formula  space group  method  result
zirconium tin fluoride (ZrSnF6)  P2/c  r2SCAN+rVV10  elongation of the equilibrium morphology 1.44; flatness of the equilibrium crystal habit 1.39; percentage of total facet area from the dominant form in the equilibrium morphology 43 %; area-averaged γ of the equilibrium crystal shape (ECS) 0.326 J/m2; energy of formation of a 5 nm nanocrystal -3.436 eV per atom; Wadell sphericity of the Wulff polyhedron 0.83
BiInTe2  R3m  r2SCAN+rVV10  elongation of the equilibrium morphology 1; flatness of the equilibrium crystal habit 1.271; percentage of total facet area from the dominant form in the equilibrium morphology 30 %; area-averaged γ of the equilibrium crystal shape (ECS) 0.36 J/m2; energy of formation of a 5 nm nanocrystal -0.147 eV per atom; Wadell sphericity of the Wulff polyhedron 0.94
Ca2GdO3  P-3m1  r2SCAN+rVV10  elongation of the equilibrium morphology 1; flatness of the equilibrium crystal habit 1.02; area-averaged γ of the equilibrium crystal shape (ECS) 1.00 J/m2; energy of formation of a 5 nm nanocrystal -3.059 eV per atom
trititanium pentoxide  C2/m  r2SCAN+rVV10  elongation of the equilibrium morphology 1.05; flatness of the equilibrium crystal habit 1.12; percentage of total facet area from the dominant form in the equilibrium morphology 34 %; area-averaged γ of the equilibrium crystal shape (ECS) 1.214 J/m2; energy of formation of a 5 nm nanocrystal -3.171 eV per atom; Wadell sphericity of the Wulff polyhedron 0.89